DFT results

cubic double perovskite MgO6Sr2W by DFT-r2SCAN → conventional cell volume 497.0 Å³, number of atoms in the cell 40, volume per atom 12.43 Å³